DFT results

Na₄SrSi₃O₉ (space group R32)
functional: r2SCAN
first-order pressure coefficient of the electronic gap: 81.3 meV/GPa
calculated bandgap volume deformation potential α_V: -5.16 eV
calculated slope of the minimum direct gap vs. ln(V/V_0): -5.40 eV
inverse volume compressibility: 63.4 GPa

CrMnF6 (space group R-3)
functional: r2SCAN
volume per atom: 11.9 Å³ per atom

CsCl-type ZrRu
functional: RPBE
E_f: -0.65 eV/atom
measured: formation enthalpy -150 kJ/mol, or -0.79 eV/atom (calorimetry)

YV2Ru2 (space group I4/mmm)
functional: r2SCAN
Y 4d contribution to N(E_F) in states per eV per Y atom: 0.61
V 3d contribution to N(E_F) in states per eV per V atom: 0.92
Ru 4d contribution to N(E_F) in states per eV per Ru atom: 0.33

Na₁₀YbSn₁₂ (space group I4̄3m), 119Sn Mössbauer parameters
functional: r2SCAN
isomeric shift of Sn referred to CaSnO₃ or SnO₂: 2.26 mm/s
electric quadrupole splitting at the tin nucleus: 0.79 mm/s
main component V_zz of the EFG tensor at Sn: -8.87 ×10²¹ V/m²
tin electric field gradient (EFG) asymmetry parameter: 0.67

NaHgNpCl₆ (space group P312)
functional: r2SCAN+rVV10
magnetic moment at the Hg site: 0.28 Bohr magnetons
magnetic moment at the Np site: 3.10 Bohr magnetons

Nb₂MoReSe₈ (space group P3m1), -2% (0001) biaxial strain
functional: MN12-SX
calculated E_g: 0.00 eV

Ba₁₂FeSi₃S₂₀ (space group Pm), (010) slab, terminated by 2 Ba, with S beneath, from the bulk band edges
functional: r2SCAN+rVV10
surface ionization potential (IP): 3.47 eV

Zr₀.₈₅Ba₀.₁₅O₁.₃₄₅N₀.₃₃₆ glass
functional: r2SCAN+rVV10
remark: a learned potential made the glass
mass density (ρ): 5.56 g/cm^3

NbFeNi₂ (space group I4/mmm)
functional: r2SCAN
E_f: -0.13 eV/atom

Na₂Si (space group Fd3̄m)
functional: r2SCAN
calculated density: 1.49 g/cm^3
formation energy with respect to competing phases: 89 meV/atom
cohesion energy: 2.24 eV/atom
density of states at the Fermi level: 0.07 per eV per atom

CsCl-type IrAl
functional: r2SCAN
nearest-neighbour bond length d(Ir–Al): 2.59 Å